Computed values

Calculations on Gd2Ir3Al9 (Cmcm) with r²SCAN yield a shear modulus of elasticity of 90.3 GPa, an E-modulus of 223 GPa, a Poisson ratio (ν) of 0.23, a ρ_calc of 8.07 g/cm3, a bulk modulus of elasticity of 138 GPa and a universal anisotropy factor A_U of 0.06.

Calculations on platinum telluride (Pt₂Te₃) (R3̄c) with r²SCAN+rVV10 yield a L* of 78, a color coordinate a* of -5, a colour coordinate b* of 1 and a metric chroma C*_ab of 5.

With r²SCAN, we obtain for LiCaNpN3 (P21/m) a b-axis hole mass m_h,b of 7.8 m0 and a m_h* along [101] of 21 m0.

With r²SCAN, we obtain for the 155Gd Mössbauer parameters of gadolinium lutetium sulfide (GdLu₃S₆) (P2₁/m) a Gd isomer shift relative to the SmPd₃ source of 0.61 mm/s, a signed quadrupole coupling constant (QCC) of Gd of -1.40 mm/s, a principal EFG component V_zz at the Gd site of -3.18 ×10²¹ V/m² and a gadolinium electric field gradient (EFG) asymmetry parameter of 0.86.

With r²SCAN, we obtain for zirconium oxide (Zr₂O) (Pnnm) a resistivity × MFP, worst axis of 29.0 ×10⁻¹⁶ Ω m².

With r²SCAN, we obtain for Hf₆CoPt₂ intermetallic (Amm2) a width of the photon-energy range with hyperbolic dispersion of 0.00 eV and a mean ε2 over 800–2500 nm (interband only, no Drude term) of 50.

Calculations on neptunium copper germanide (NpCu₂Ge₂) (I4/mmm) with r²SCAN yield a Re ε_r at 633 nm wavelength of 0.58 and an imaginary relative permittivity (2nk) at 633 nm of 18.

Calculations on interstitial Pr (Prᵢ) in Pr₃Rb₃P₄S₁₆ (P1̄) with HSE (remark: further charges may be stable; 4f levels left out) yield a (3−/−) level relative to the valence band maximum of 3.09 eV and a (3−/−) level's depth below the conduction band minimum of 0.18 eV.